zinc metaarsenite in P4_2/mbc, T = 300 K; r²SCAN; median v_g of heat-carrying phonons along the direction of lowest κ: 1.8 km s⁻¹; median lifetime of phonons carrying heat along the worst-conducting direction: 7.9 ps
NiP2O6 in C2/c, at 300 K; r2SCAN+U; median v_g (heat carriers, highest-κ direction): 3.1 km s⁻¹; median lifetime of phonons carrying heat along the best-conducting direction: 2.7 ps
MnOSbSm in P4/nmm, T = 300 K; r²SCAN; median v_g (heat carriers, highest-κ direction): 1.4 km s⁻¹; median lifetime of phonons carrying heat along the best-conducting direction: 10 ps
strontium scandate in Pnma, T = 600 K; r²SCAN; median v_g (heat carriers, highest-κ direction): 2.6 km s⁻¹; median lifetime of phonons carrying heat along the best-conducting direction: 1.6 ps
ordered In0.25Ga0.75Se in P6_3mc, T = 600 K; r2SCAN+rVV10; median v_g of heat-carrying phonons along the direction of lowest κ: 1.3 km s⁻¹; median lifetime of phonons carrying heat along the worst-conducting direction: 36 ps
Sr4NF5 in Immm, at 300 K; r²SCAN; median v_g (heat carriers, highest-κ direction): 2.0 km s⁻¹; median lifetime of phonons carrying heat along the best-conducting direction: 4.5 ps
BaMoO6Sb in P312, T = 600 K; r2SCAN+U; median v_g (heat carriers, highest-κ direction): 2.0 km s⁻¹; median lifetime of phonons carrying heat along the best-conducting direction: 2.7 ps
MgAl2Te4 in I-42m, at 600 K; r2SCAN+rVV10; median v_g of heat-carrying phonons along the direction of lowest κ: 1.4 km s⁻¹; median lifetime of phonons carrying heat along the worst-conducting direction: 22 ps
CuO2Se2Sr2Zn in P3m1, T = 300 K; r²SCAN; median v_g of heat-carrying phonons along the direction of lowest κ: 1.6 km s⁻¹; median lifetime of phonons carrying heat along the worst-conducting direction: 15 ps
MoS6Se2W3 in P3m1, T = 600 K; r2SCAN+rVV10; median v_g of heat-carrying phonons along the direction of lowest κ: 1.4 km s⁻¹; median lifetime of phonons carrying heat along the worst-conducting direction: 92 ps
Mg2SiO4 in Cmc21, at 300 K; r²SCAN; median v_g (heat carriers, highest-κ direction): 4.0 km s⁻¹; median lifetime of phonons carrying heat along the best-conducting direction: 1.4 ps
BiAlO3 in R-3, at 300 K; r2SCAN+rVV10; median v_g of heat-carrying phonons along the direction of lowest κ: 1.9 km s⁻¹; median lifetime of phonons carrying heat along the worst-conducting direction: 140 ps
iron(III) phosphite in P6_3/m, T = 600 K; r2SCAN+U; median speed of heat-carrying phonons: 2.7 km s⁻¹
ClEuO3Se in Pnma, T = 300 K; r²SCAN; median v_g (heat carriers, highest-κ direction): 2.1 km s⁻¹; median lifetime of phonons carrying heat along the best-conducting direction: 2.2 ps
trivanadium tetrasulfide in P6_3/m, T = 600 K; r²SCAN; median v_g of heat-carrying phonons along the direction of lowest κ: 2.3 km s⁻¹; median lifetime of phonons carrying heat along the worst-conducting direction: 6.7 ps
AcBrClF in R3m, T = 600 K; r2SCAN+rVV10; median v_g (heat carriers, highest-κ direction): 1.9 km s⁻¹; median lifetime of phonons carrying heat along the best-conducting direction: 2.9 ps
Mo3Se8V in P-6m2, T = 300 K; r2SCAN+rVV10; median v_g (heat carriers, highest-κ direction): 2.5 km s⁻¹; median lifetime of phonons carrying heat along the best-conducting direction: 26 ps
Cs2Mo3O9(SeO3) in P63, at 300 K; r²SCAN; median v_g of heat-carrying phonons along the direction of lowest κ: 1.5 km s⁻¹; median lifetime of phonons carrying heat along the worst-conducting direction: 9.2 ps
Cu3O5Sr2 in Cmmm, T = 600 K; r²SCAN; median v_g (heat carriers, highest-κ direction): 2.6 km s⁻¹; median lifetime of phonons carrying heat along the best-conducting direction: 2.0 ps
AlCaHSi in P3m1, T = 600 K; r²SCAN; median speed of heat-carrying phonons: 3.2 km s⁻¹
gold cyanide in P6mm, T = 300 K; r2SCAN+rVV10; median v_g of heat-carrying phonons along the direction of lowest κ: 0.84 km s⁻¹; median lifetime of phonons carrying heat along the worst-conducting direction: 6.0 ps
B2BaBe2F2O6Zn in P-3, T = 600 K; r²SCAN; median v_g (heat carriers, highest-κ direction): 2.4 km s⁻¹; median lifetime of phonons carrying heat along the best-conducting direction: 1.4 ps
FMnO in C2/m, T = 300 K; r2SCAN+U; median v_g (heat carriers, highest-κ direction): 3.2 km s⁻¹; median lifetime of phonons carrying heat along the best-conducting direction: 5.7 ps
Ge(PO4)F in Pnma, at 600 K; r²SCAN; median v_g (heat carriers, highest-κ direction): 3.3 km s⁻¹; median lifetime of phonons carrying heat along the best-conducting direction: 2.2 ps
PRhS4 in P-1, T = 300 K; r2SCAN+rVV10; median v_g (heat carriers, highest-κ direction): 4.2 km s⁻¹; median lifetime of phonons carrying heat along the best-conducting direction: 11 ps
AsLa2O2SbZn2 in P4mm, T = 300 K; r²SCAN; median v_g (heat carriers, highest-κ direction): 1.8 km s⁻¹; median lifetime of phonons carrying heat along the best-conducting direction: 9.3 ps
silver tellurate in C2/m, T = 300 K; r²SCAN; median v_g of heat-carrying phonons along the direction of lowest κ: 1.4 km s⁻¹; median lifetime of phonons carrying heat along the worst-conducting direction: 5.8 ps
BaNaO9P3 in P2_12_12_1, T = 600 K; r²SCAN; median speed of heat-carrying phonons: 2.2 km s⁻¹
ordered MoSe0.5S1.5 in P3m1, T = 600 K; r2SCAN+rVV10; median v_g of heat-carrying phonons along the direction of lowest κ: 1.6 km s⁻¹; median lifetime of phonons carrying heat along the worst-conducting direction: 46 ps
Li2CrVO4 in C2/m, at 600 K; r2SCAN+U; median v_g (heat carriers, highest-κ direction): 3.4 km s⁻¹; median lifetime of phonons carrying heat along the best-conducting direction: 1.1 ps
F2Gd2OSe in P6_3/m, T = 600 K; r²SCAN; median v_g of heat-carrying phonons along the direction of lowest κ: 1.7 km s⁻¹; median lifetime of phonons carrying heat along the worst-conducting direction: 12 ps
GeI2La2 in P-3m1, T = 300 K; r2SCAN+rVV10; median v_g (heat carriers, highest-κ direction): 1.3 km s⁻¹; median lifetime of phonons carrying heat along the best-conducting direction: 18 ps